DFT results

We ran r²SCAN on Ga3N2Sb (R3) and found that its cell volume V (hexagonal axes) is 636.1 Å³ and its number of atoms in the cell is 36.